DFT results

Q: What does r²SCAN, quasi-harmonic to first order give for VCsN₂ (Fd-3m)?
A: The r²SCAN orientation-averaged coefficient of linear thermal expansion at 300 K is 2.5 ppm/°C, the mean linear CTE (300–1000 K, r2SCAN) is 3.6 ppm/°C, the r2SCAN Grüneisen parameter γ at 300 K is 0.47 and the thermal pressure coefficient αK_T at 300 K calculated with r²SCAN is 0.86 MPa/K.